RbSc₅Te₈ (C2/m) (calculated at 600 K) was studied in r2SCAN+rVV10, where its lattice contribution to the thermal conductivity equals 0.60 W/mK, its phonon thermal conductivity of the isotopically pure crystal equals 0.60 W/mK, its phonon thermal conductivity for a grain size of 100 nm equals 0.54 W/mK, its lattice thermal diffusivity α_L equals 0.46 mm²/s, its C_V/V equals 1.31 MJ/(m³ K) and its specific-heat-weighted anharmonic phonon linewidth in percent of frequency equals 6.9.

Ta3Sn (Pm-3n) was studied in DFT (r2SCAN), where its elastic stiffness constant C11 equals 301 GPa, its elastic stiffness constant C12 equals 136 GPa and its elastic stiffness constant C44 equals 20.7 GPa.

Sr3Fe3N5 (P-1) was studied in r2SCAN and HSE06, where its frequency ω of the strongest infrared-active mode equals 531 cm^-1, its intensity of the strongest IR band equals 1053 km/mol, its ΣI_IR equals 9058 km/mol and its ω_LO,max equals 710 cm^-1.

Within r2SCAN+rVV10, TlCmTe₂ (R3̄m) is found to have an E_f of -1.15 eV atom⁻¹.